{"compound": "Rb2CoF4", "space_group": "I4/mmm", "method": "PET-OMat-S (machine-learned potential)", "cell volume [Å³]": 246.1, "number of formula units Z": 2}
{"compound": "Rb2MoF6", "space_group": "Cmc21", "method": "r²SCAN+U", "cell volume [Å³]": 621.7, "number of atoms in the cell": 36, "volume per atom [Å³]": 17.27}
{"compound": "AgInS2", "space_group": "P63mc", "method": "DFT (r2SCAN)", "cell volume (8 atoms) [Å³]": 173.4}
{"compound": "Pd3AlPb2I2", "space_group": "Imm2", "method": "rev-vdW-DF2", "cell volume [Å³]": 420.6, "number of formula units Z": 2}
{"compound": "ScBi3O4Se2", "space_group": "Amm2", "method": "DFT-PBE", "cell volume [Å³]": 365.3, "number of atoms in the cell": 20, "volume per atom [Å³]": 18.27}
{"compound": "MoNi2Ru", "space_group": "P4/mmm", "method": "MACE-MPA-0 (machine-learned potential)", "cell volume [Å³]": 51.68, "number of atoms in the cell": 4}
{"compound": "CO2", "space_group": "P42/mnm", "method": "PET-OMat-S (machine-learned potential)", "cell volume (6 atoms) [Å³]": 64.84}
{"compound": "BaMnAlF7", "space_group": "C2/c", "method": "r²SCAN+U", "cell volume [Å³]": 1034, "number of formula units Z": 8, "volume per atom [Å³]": 12.92}
{"compound": "SnGe3", "space_group": "I-42d", "method": "GFN1-xTB (tight binding)", "cell volume [Å³]": 415.2, "number of formula units Z": 4}
{"compound": "Mg3In12Sn", "space_group": "P4/mmm", "method": "DFT (r2SCAN)", "cell volume [Å³]": 398.6, "number of formula units Z": 1}
{"compound": "Ni2CuIn4", "space_group": "R-3m", "method": "DFT-PBEsol", "cell volume (hexagonal axes, 21 atoms) [Å³]": 386.8}
{"compound": "Mg2SiO4", "space_group": "P-3m1", "method": "rigid-ion Morse (force field)", "cell volume [Å³]": 150.8, "number of atoms in the cell": 14, "volume per atom [Å³]": 10.77}
{"compound": "C5H3I2N", "space_group": "Fmm2", "method": "PET-OMat-S+D3(BJ) (machine-learned potential)", "cell volume (44 atoms) [Å³]": 692.8}
{"compound": "La2MgIr3", "space_group": "R-3m", "method": "DFT-PBE", "cell volume (hexagonal axes, 18 atoms) [Å³]": 358.7}
{"compound": "Ag9InAl2", "space_group": "P4/mmm", "method": "DFT (r2SCAN)", "cell volume (12 atoms) [Å³]": 206.4, "volume per atom [Å³]": 17.20}
{"compound": "Mg6As3P", "space_group": "R-3m", "method": "DFT-PBEsol", "cell volume (hexagonal axes) [Å³]": 686.3, "number of formula units Z": 3}